MgPt3O8 (space group R-3m) by DFT-HSE06 → computed fundamental gap including spin–orbit effects 0.08 eV
Cu2ZnGeTe3.75S0.25 (space group I-4, no. 82), chemically disordered alloy by DFT-HSE06 → computed fundamental gap including spin–orbit effects 0.51 eV, computed minimum direct energy gap 0.78 eV, computed band-gap bowing 0.73 eV, bowing parameter b (with SOC) -0.23 eV
hexagonal intermetallic ZrTi5Sn3 (space group P6_3/mcm, no. 193) by DFT-r2SCAN → computed fundamental gap including spin–orbit effects 0.00 eV
tetragonal mercury arsenide HgAs2 (space group I4_122, no. 98) by r2SCAN+rVV10 → computed fundamental gap including spin–orbit effects 0.00 eV
Sr5BiNi2O10 (space group I4/mmm) by DFT-r2SCAN → computed fundamental gap including spin–orbit effects 0.00 eV
Rb4Pu3SnTe8 (space group R-3m) by r2SCAN+rVV10 → computed fundamental gap including spin–orbit effects 0.00 eV
orthorhombic intermetallic CaMgPb (space group Pnma, no. 62) by DFT-HSE06 → computed fundamental gap including spin–orbit effects 0.00 eV
monoclinic lanthanum gold silicide La2AuSi2 (space group C2/m, no. 12) by DFT-r2SCAN → computed fundamental gap including spin–orbit effects 0.00 eV